Formula; Space group; Theory; Remark; Result
Bi2LaLi4; P42/mnm; HSE; -; calculated E_g 0.00 eV
IrPSr; P213; PBEsol with spin–orbit coupling; -; "temperature coefficient of resistance (TCR) at 300 K 0.38 % per K; 77 K resistivity 8.0 micro-ohm cm; 300 K resistivity of a 8 nm line along the most conductive of the three axes 88 micro-ohm cm; current-weighted average electron MFP ⟨ℓ⟩ at 300 K 8.1 nm; transport relaxation time τ_tr (Drude model, 300 K) 17 fs; electronic part of the thermal conductivity at 300 K derived from the electrical resistivity via the W–F law 14 W/m-K"
RbBeP; P63/mmc; LMBJ; -; hole effective mass (harmonic mean over directions) 0.514 mₑ
BaPtSn3; I4mm; HSE; without LO-TO splitting; top zone-centre optical mode 171 cm⁻¹